DFT results

## C4CaN4PbS4 (C2)
SevenNet-l3i5 (machine-learned potential) results
shear modulus (VRH average): 9.59 GPa
VRH-averaged elastic modulus E: 25.33 GPa
Hill-averaged Poisson ratio: 0.321
longitudinal sound velocity vl (polycrystalline): 3.487 km/s
speed of sound (shear waves, polycrystal): 1.790 km/s
θD from elastic constants: 223.6 K